Calculations on GdFeO3 [Pnma] with r2SCAN+U and HSE06 yield a max. polar LO freq. of 651 cm-1.

With DFT (r2SCAN), we obtain for PdAs2O6 [Pmna, No. 53] a max. polar LO freq. of 923 cm-1.

With r2SCAN+U and HSE06, we obtain for BaCo(PO4)2 [R-3, No. 148] a max. polar LO freq. of 1117 cm-1.

With DFT (r2SCAN), we obtain for La6ZnGe2S14 [P3, No. 143] a max. polar LO freq. of 436 cm-1.

With r2SCAN and r2SCAN+rVV10, we obtain for potassium tantalum sulfide (K3TaS4) [Pnma, No. 62] a max. polar LO freq. of 455 cm-1.

Calculations on rubidium chromium chloride (RbCrCl3) [C2/c, No. 15] with r2SCAN+U+rVV10 and HSE06 yield a max. polar LO freq. of 341 cm-1.

Calculations on barium lanthanum copper selenide (BaLaCuSe3) [Cmcm, No. 63] with r2SCAN and r2SCAN+rVV10 yield a max. polar LO freq. of 222 cm-1.

With r2SCAN+U+rVV10 and HSE06, we obtain for (NH4)2VOF4 [Pna21, No. 33] a max. polar LO freq. of 3460 cm-1.

With r2SCAN and r2SCAN+rVV10, we obtain for tungsten molybdenum sulfide (WMo3S8) [P-6m2, No. 187] a max. polar LO freq. of 473 cm-1.

Calculations on Sr3Se2S [P-3m1, No. 164] with r2SCAN and r2SCAN+rVV10 yield a max. polar LO freq. of 265 cm-1.

Calculations on barium cadmium oxide (BaCdO2) [Pnma, No. 62] with DFT (r2SCAN) yield a max. polar LO freq. of 483 cm-1.

Calculations on YCuS2 [Pnma] with DFT (r2SCAN) yield a max. polar LO freq. of 374 cm-1.